Simulation summary

We ran r2SCAN meta-GGA on MgBe2Te3 (space group Cc) and found that its unit cell volume is 624.5 Å³ and its number of formula units Z is 4.

We ran PET-MAD-S 1.6 (machine-learned potential) on CuTaAl6 (space group P4/mmm) and found that its unit cell volume (8 atoms) is 120.8 Å³.

When SnSiGe2 (space group Pmm2) is calculated with r2SCAN meta-GGA, the unit cell volume is 199.5 Å³ and the number of atoms in the cell is 8.

We ran rev-vdW-DF2 on 1T-platinum disulfide (space group P-3m1) and found that its unit cell volume (Z = 1) is 54.40 Å³.

When NaAlH4 (sodium alanate) (space group P-43m) is calculated with DFT (PBE), the unit cell volume (Z = 1) is 86.70 Å³ and the volume per atom is 14.45 Å³.

When CaCu5-type lanthanum pentanickel is calculated with DFT (PBEsol), the unit cell volume is 82.08 Å³, the number of formula units Z is 1 and the volume per atom is 13.68 Å³.

We ran DFT (PBEsol) on MgSnN2 (magnesium tin nitride) (space group P3m1) and found that its unit cell volume (Z = 1) is 56.18 Å³ and its volume per atom is 14.04 Å³.

When Fe2Pt3Mn2 (space group C2/m) is calculated with DFT (PBEsol) (remark: not the ground state), the unit cell volume is 190.8 Å³ and the number of atoms in the cell is 14.